Y<sub>2</sub>MgAg<sub>3</sub> [#164] by r²SCAN -> volume of the unit cell (12 atoms) 265.2 Å³
Co4LiIn3 [P4/mmm] by GGA-PBEsol -> volume of the unit cell (Z = 1) 109.7 Å³
lithium calcium silicate [#121] by BEEF-vdW -> volume of the unit cell (Z = 2) 171.7 Å³
Hf2N2O [I4/mmm] by SevenNet-0 (machine-learned potential) -> volume of the unit cell 174.1 Å³, number of atoms in the cell 10, volume per atom 17.41 Å³